Calculated properties

Ga4Sr [I4/mmm]; r2SCAN+rVV10; unit cell volume 206.3 Å³; number of formula units Z 2
MgSnAs2O8 [C2/m]; DFT-PBEsol; unit cell volume (24 atoms) 297.3 Å³